When orthorhombic Sc2Se2Te (Immm) is calculated with BEEF-vdW, the unit cell volume (10 atoms) is 276.1 Å³.
When Ta2Ti2MoP5 (P-6m2) is calculated with AM05, the unit cell volume is 149.5 Å³ and the number of atoms in the cell is 10.
When CaTaPd6 (P4/mmm) is calculated with N12, the unit cell volume is 127.4 Å³ and the number of atoms in the cell is 8.
We ran HISS on Sr4Hg3Ga (Pmm2) and found that its volume of the unit cell is 268.0 Å³, its number of formula units Z is 1 and its volume per atom is 33.50 Å³.
We ran r²SCAN on MgSnO3 (Pm-3m) and found that its volume of the conventional unit cell is 63.15 Å³ and its number of atoms in the cell is 5.
We ran HISS on tetragonal Pb4Au3Ba2As (P-4m2) and found that its unit-cell volume is 287.0 Å³ and its number of atoms in the cell is 10.
We ran r²SCAN on NaBaSrO6At (F-43m) and found that its unit cell volume (40 atoms) is 590.8 Å³.
We ran HSE06 on thortveitite-type Ca2As2O7 and found that its cell volume (22 atoms) is 318.8 Å³ and its volume per atom is 14.49 Å³.
We ran HSE06 on CdPbGeAsP (P1) and found that its conventional cell volume is 125.2 Å³ and its number of atoms in the cell is 5.
When trigonal Hg2SeTe (P3m1) is calculated with PBEsol, the unit cell volume is 253.2 Å³ and the number of formula units Z is 2.
We ran r2SCAN+SOC on cubic InHf3B (Pm-3m) and found that its cell volume V is 95.89 Å³ and its number of formula units Z is 1.
We ran PBEsol on rhombohedral Al6Si5 (R-3c) and found that its cell volume (hexagonal axes, Z = 6) is 1255 Å³.
We ran PET-OMAD-S (machine-learned potential) on hexagonal Ag2TaTi (P-6m2) and found that its unit cell volume is 66.93 Å³ and its number of atoms in the cell is 4.
When ferroelectric NbLiO3 (R3c) is calculated with PBEsol, the unit-cell volume (hexagonal axes) is 314.9 Å³, the number of formula units Z is 6 and the volume per atom is 10.50 Å³.
We ran PBEsol on rhombohedral CsClF6 (R-3m) and found that its conventional cell volume (hexagonal axes, 24 atoms) is 433.3 Å³.
We ran LAK on trigonal AlB2N2P (P3m1) and found that its unit cell volume (Z = 1) is 58.14 Å³.
When monoclinic PuPa2Ba3As6 (C2/m) is calculated with r2SCAN+rVV10, the volume of the conventional unit cell is 718.1 Å³, the number of atoms in the cell is 24 and the volume per atom is 29.92 Å³.
We ran PBEsol on ZnSe and found that its unit cell volume is 178.8 Å³ and its number of formula units Z is 4.
We ran MACE-MPA-0 (machine-learned potential) on orthorhombic Pt2Ti2GeSi (Pmn21) and found that its unit cell volume is 185.3 Å³ and its number of formula units Z is 2.
When orthorhombic Tm2CaO4 (Pnma) is calculated with r²SCAN, the cell volume V is 369.6 Å³, the number of formula units Z is 4 and the volume per atom is 13.20 Å³.
When cubic Rh6Gd2BC (Fm-3m) is calculated with MS1, the cell volume (Z = 4) is 579.3 Å³.
When hexagonal Si3P4 (P63/m) is calculated with PBE, the unit cell volume (14 atoms) is 306.3 Å³.
When Zr3W (Immm) is calculated with PBEsol, the unit-cell volume (Z = 2) is 162.3 Å³.
We ran r2SCAN+U on tetragonal NiZnLiF6 (P42nm) and found that its volume of the conventional unit cell (Z = 2) is 188.1 Å³.
When TiTa (P21/m) is calculated with r²SCAN, the unit-cell volume is 211.4 Å³ and the number of atoms in the cell is 12.
When orthorhombic Ti3TaSi4 (Pmmm) is calculated with PET-MAD-S 1.6 (machine-learned potential), the volume of the conventional unit cell is 118.1 Å³, the number of formula units Z is 1 and the volume per atom is 14.76 Å³.
We ran vdW-DF-cx on cubic GaS (Fm-3m) and found that its cell volume V (Z = 4) is 140.8 Å³.
We ran PBEsol on monoclinic CrV4Ti (C2/m) and found that its unit cell volume (12 atoms) is 158.0 Å³.
We ran r²SCAN on monoclinic RbNH2SO3 (Cm) and found that its cell volume V (Z = 2) is 236.8 Å³.
When L12 Cu3Pt is calculated with CHGNet 0.3.0 (machine-learned potential), the unit cell volume is 51.89 Å³, the number of atoms in the cell is 4 and the volume per atom is 12.97 Å³.
When tetragonal Pa2Rb3Se5Cl2 (I4/mmm) is calculated with r2SCAN+rVV10, the unit cell volume (Z = 2) is 834.5 Å³.
We ran r²SCAN on orthorhombic SnNi5 (Cmmm) and found that its volume of the unit cell is 142.9 Å³, its number of formula units Z is 2 and its volume per atom is 11.91 Å³.